| crystal | symmetry | system | theory | ⟨δ⟩ relative to Ru metal [mm/s] |
|---|---|---|---|---|
| LiRu2P4O14 | #2 | 99Ru Mössbauer spectroscopy | r2SCAN | -0.49 |